Simulation summary

Calculations on CdF2(111) covered by NiSi(001), coincidence cell 2 with r²SCAN+rVV10 yield a shortest interatomic distance across the interface of 1.69 Å and an interfacial dipole energy of -0.122 eV.